r2SCAN predicts that CaCuCd2 (Cmcm) has a r2SCAN electron-phonon resistivity at 300 K in the lowest-resistivity direction, including any SOC correction of 12.06 uOhm cm.
r2SCAN predicts that FeSi-type PdGa has a r2SCAN electron-phonon resistivity at 300 K in the lowest-resistivity direction, including any SOC correction of 14.58 uOhm cm.